formula	space group	method	result
Ba2CePaS6	No. 14	r2SCAN+rVV10	protactinium 5f occupation number per atom 1.6; DOS-weighted average of E − E_VBM over occupied Pa 5f states -2.79 eV; sulfur 3p occupation number per atom 4.8; DOS-weighted average of E − E_VBM over occupied S 3p states -3.20 eV
NZnZr6	No. 2	r²SCAN	bare Drude plasma energy 2.57 eV; smallest principal value of unscreened ħω_p 2.11 eV; lowest volume plasmon energy E_p 15.62 eV; solar absorptance α_s (opaque) 42 %; visible light transmission (VLT) through a 10 nm film 21 %; width of the hyperbolic frequency range 0.00 eV